Compound & Symmetry & Functional & Result \\
\hline
MnSc$_{2}$HfSe$_{6}$ & C2/m & r2SCAN+rVV10 & unit cell volume (20 atoms) 470.8 Å³; volume per atom 23.54 Å³ \\
Ti$_{3}$Cu$_{3}$Sb$_{4}$ & P2$_{1}$/c & r2SCAN+rVV10 & unit cell volume (Z = 4) 744.8 Å³; volume per atom 18.62 Å³ \\
PdAuIn$_{4}$ & P4/mmm & r2SCAN+rVV10 & unit cell volume 133.6 Å³; number of formula units Z 1; volume per atom 22.27 Å³ \\
BaSrTiS4 & P21/m & PBEsol & unit cell volume 363.7 Å³; number of formula units Z 2 \\